DFT results

HSE06+D3(BJ) run on C18H10Te2 [#14] finished: conventional cell volume (Z = 2) = 676.7 Å³
PBE run on face-centered cubic elemental tin finished: conventional cell volume (4 atoms) = 112.0 Å³, volume per atom = 27.99 Å³
r2SCAN run on B3 beryllium telluride finished: conventional cell volume = 181.6 Å³, number of formula units Z = 4
PBE+D3(BJ) run on In2SeS [P3m1] finished: conventional cell volume = 221.9 Å³, number of formula units Z = 2, volume per atom = 27.74 Å³
r2SCAN+rVV10 run on Mg2Zn5Al2O14H14Br4Cl2F4 [#2] finished: conventional cell volume = 581.4 Å³, number of formula units Z = 1, volume per atom = 12.37 Å³
PBEsol run on La4InGa3O12 [#2] finished: conventional cell volume = 246.6 Å³, number of atoms in the cell = 20
Stillinger-Weber (force field) run on HgZnSTe [#156] finished: conventional cell volume = 213.2 Å³, number of formula units Z = 2, volume per atom = 26.65 Å³
r2SCAN run on Li2SrSe2 [#164] finished: conventional cell volume (5 atoms) = 116.1 Å³
r2SCAN run on AgBi2TeO8 [#12] finished: conventional cell volume = 334.3 Å³, number of atoms in the cell = 24, volume per atom = 13.93 Å³
PBE run on lithium fluoride (LiF) [#225] finished: conventional cell volume = 68.65 Å³, number of atoms in the cell = 8, volume per atom = 8.581 Å³
PBE run on La2WO6 [#121] finished: conventional cell volume (18 atoms) = 304.4 Å³
HSEsol run on CsNaS [P4/nmm] finished: conventional cell volume = 175.2 Å³, number of formula units Z = 2, volume per atom = 29.20 Å³
PBEsol run on K4In4As3P [#1] (remark: doubtful: it relaxed to a cell whose proportions differ from the given one's by over 8%) finished: conventional cell volume = 358.8 Å³, number of formula units Z = 1
r2SCAN+U+rVV10 run on NH4Fe3(SO4)2(OH)6 [#5] finished: conventional cell volume (Z = 2) = 532.2 Å³
SevenNet-l3i5 (machine-learned potential) run on Ce2CuO4 [#139] finished: conventional cell volume (Z = 2) = 188.4 Å³
LDA run on cobalt metal (Co) [#225] finished: conventional cell volume = 40.23 Å³, number of atoms in the cell = 4
PBEsol run on LaAl2Ge2 [#164] finished: conventional cell volume (5 atoms) = 109.9 Å³, volume per atom = 21.98 Å³
PBE+U run on BaCr2O5 [C2/m] finished: conventional cell volume = 613.4 Å³, number of atoms in the cell = 48
MACE-MPA-0 (machine-learned potential) run on Ni5Ge2Si3 [#10] finished: conventional cell volume (10 atoms) = 124.5 Å³, volume per atom = 12.45 Å³
PET-OMat-S (machine-learned potential) run on Ni4GaGe3 [#229] finished: conventional cell volume = 205.6 Å³, number of atoms in the cell = 16, volume per atom = 12.85 Å³
r2SCAN run on Lu2GeTe [#122] finished: conventional cell volume = 567.2 Å³, number of atoms in the cell = 16
PBEsol run on CaSrTi2O6 [#225] finished: conventional cell volume = 464.0 Å³, number of formula units Z = 4
r2SCAN+rVV10 run on ScCd2Sn [#123] finished: conventional cell volume (Z = 1) = 85.44 Å³
r2SCAN run on PtGa [#194] finished: conventional cell volume = 67.48 Å³, number of atoms in the cell = 4
PBEsol run on Sc3Tl2InSe6 [C2/m] finished: conventional cell volume = 593.7 Å³, number of atoms in the cell = 24
HSE06 run on Zn4Si3GeO12 [#146] finished: conventional cell volume (hexagonal axes) = 517.9 Å³, number of atoms in the cell = 60
LDA run on Bi2AsSeS [#12] finished: conventional cell volume = 509.3 Å³, number of atoms in the cell = 20, volume per atom = 25.47 Å³
PET-OMat-S+D3(BJ) (machine-learned potential) run on bismuthinite (bismuth sulphide) finished: conventional cell volume (20 atoms) = 483.3 Å³, volume per atom = 24.16 Å³
PBEsol run on SbRh3 [#221] finished: conventional cell volume (Z = 1) = 59.58 Å³
PET-OMat-S (machine-learned potential) run on Hf2Ta2CN2 [#44] finished: conventional cell volume (Z = 2) = 179.4 Å³
r2SCAN run on CsPt5PbTe2 [Cmmm] finished: conventional cell volume = 439.4 Å³, number of atoms in the cell = 18
PET-MAD-S 1.6 (machine-learned potential) run on sulvanite Cu3VS4 finished: conventional cell volume (Z = 1) = 157.5 Å³, volume per atom = 19.69 Å³